W$_2$Mn$_5$AlB$_2$ (P4/mbm) was studied in r²SCAN, where its total magnetic moment per atom equals 0.7 Bohr magnetons per atom.

Within r²SCAN+rVV10, Sr2CuO2Cl (R-3m) is found to have a total magnetic moment per atom of 0.0 Bohr magnetons per atom.

Within r²SCAN+rVV10, SnGe$_2$O$_6$ (Pbcn) is found to have a total magnetic moment per atom of 0.0 Bohr magnetons per atom.

Within HSE06, Co$_2$Pd$_2$Cu$_3$ (Imm2) is found to have a total magnetic moment per atom of 0.7 Bohr magnetons per atom.

Within r²SCAN+rVV10, full-Heusler Fe2TiGe (Fm-3m) is found to have a total magnetic moment per atom of 0.0 Bohr magnetons per atom.

TiTa2Be9 (R-3m) was studied in r²SCAN, where its total magnetic moment per atom equals 0.0 Bohr magnetons per atom.

RbTl$_2$U$_3$Se$_8$ (Cm) was studied in r²SCAN+rVV10, where its total magnetic moment per atom equals 0.4 Bohr magnetons per atom.

Within r²SCAN, Sc$_9$Sn$_3$N$_2$ (P$\bar{3}$m1) is found to have a total magnetic moment per atom of 0.3 Bohr magnetons per atom.